## Ba2ZrNbO6 (space group P4/mmm)
vdW-DF-C09 results
cell volume (Z = 1): 142.1 Å³

## CoW4Ta5 (space group P4/mmm, No. 123)
DFT-PBEsol results
cell volume (Z = 1): 160.3 Å³

## pyrope (Al2Mg3Si3O12)
r²SCAN+D3 results
cell volume: 1485 Å³
number of formula units Z: 8

## monoclinic Cu2GeS3 (space group Cc)
DFT-r2SCAN results
cell volume (24 atoms): 438.5 Å³

## Si2Bi2Se (space group P-3, No. 147)
r²SCAN+rVV10 results
cell volume: 1655 Å³
number of formula units Z: 12
volume per atom: 27.59 Å³

## La3InTe6 (space group Cmc21)
r²SCAN+rVV10 results
cell volume (40 atoms): 1464 Å³

## SnPbSTe (space group R3m, No. 160)
DFT-PBE results
cell volume (hexagonal axes): 363.8 Å³
number of atoms in the cell: 12

## CsNa2SbSeS3 (space group Cm)
DFT-PBEsol results
cell volume (16 atoms): 479.4 Å³

## Pd2Cd (space group P63/mmc)
PET-MAD-S 1.6 (machine-learned potential) results
cell volume (Z = 2): 99.18 Å³

## Ru2YSrGe2 (space group P4mm, No. 99)
LAK results
cell volume: 134.5 Å³
number of atoms in the cell: 6
volume per atom: 22.41 Å³

## SnZrGe2O8 (space group Imm2, No. 44)
DFT-PBEsol results
cell volume (Z = 2): 263.8 Å³

## BiZn4Sb7O16 (space group Pm)
r²SCAN+rVV10 results
cell volume (Z = 1): 427.0 Å³